cubic CoO [#225] / SOGGA (remark: not the ground state) / magnetic moment per formula unit: 2.69 μB
B3N3I2 [#7] / r2SCAN+rVV10 / magnetic moment per formula unit: 0.00 μB
Mn2Hg5Ga [Pbam] / MS0 (remark: not the ground state) / net magnetic moment: 0.00 μB per formula unit
Rb6Ag3O2 [P321] / r2SCAN+rVV10 / magnetic moment per formula unit: 0.00 μB
URhC2 [Pmmn] / r2SCAN / total spin moment: 0.00 μB per formula unit
Mg3Fe4Mo6O24 [#2] / r2SCAN+U / total magnetic moment: 0.00 μB per formula unit
Hf2As2S7 [#6] / r2SCAN+rVV10 / magnetic moment: 0.00 μB per formula unit
Co2Si [Pnma] / PBE / magnetic moment: 0.70 μB per formula unit
BaSr2UO6 [Pc] / HSE06 / magnetic moment: 0.00 μB per formula unit
ScRuGa2 [#225] / r2SCAN / net moment: 0.00 μB/formula unit
Ba2PbO3 [#5] / r2SCAN / net moment per formula unit: 0.00 μB
MnFePtNi [#99] / r2SCAN (remark: not the ground state) / M_tot per f.u.: 8.45 μ_B
Tl4UO5 [I4/m] / r2SCAN / total spin moment: 0.00 μB/formula unit
defect chalcopyrite ZnGa2S4 [#82] / r2SCAN / net magnetic moment: 0.00 μB/formula unit
La5IrSe4 [#139] / optB86b-vdW / net magnetic moment: 0.00 μB/formula unit
ZnVP2O7 [#14] / r2SCAN+U / net moment per formula unit: 0.00 μB
MgSb2O6 [P42/mnm] / r2SCAN / magnetic moment: 0.00 μB/formula unit
AgCu3Ni2Ge2S8 [#3] / r2SCAN / magnetic moment: 0.00 μB/formula unit
SrNiRuO6 [#5] / r2SCAN+U / total magnetization: 2.00 μB per formula unit
Rb2CuNiCl6 [#164] / r2SCAN (remark: doubtful; another spin order may be lower) / magnetic moment per formula unit: 3.0 μB
Ba3Al2ThO8 [Pc] / r2SCAN / total spin moment: 0.00 μB per formula unit
Rb2NaFeF6 [Fm-3m] / PBE (remark: other calculations of this phase find no net moment) / magnetic moment per formula unit: 5.0 μB
Cr2TiTaN4 [#8] / r2SCAN / magnetic moment per formula unit: 0.01 μB
MnCoIn2 [#123] / PBEsol (remark: another spin order may be lower) / magnetic moment: 3.99 μB/formula unit